CaMgPCl in R-3m
functional: HSE06+D3
conventional cell volume (hexagonal axes, Z = 6): 571.9 Å³